First-principles data

monoclinic CrMn<sub>5</sub>Al<sub>2</sub>Si<sub>10</sub> (chromium manganese aluminum silicide) (P2) was studied in r²SCAN, where its conventional cell volume equals 210.8 Å³ and its number of atoms in the cell equals 18.
Within GGA-PBEsol, trigonal MoPt<sub>3</sub>Si<sub>5</sub> (molybdenum platinum silicide) (P3m1) is found to have a conventional cell volume of 145.2 Å³ and a number of atoms in the cell of 9.
tetragonal MnRhSn intermetallic (P4/nmm) was studied in r²SCAN, where its conventional cell volume (6 atoms) equals 109.2 Å³ and its volume per atom equals 18.20 Å³.
Na2SiSe3 (C2) was studied in r²SCAN, where its conventional cell volume (24 atoms) equals 636.7 Å³ and its volume per atom equals 26.53 Å³.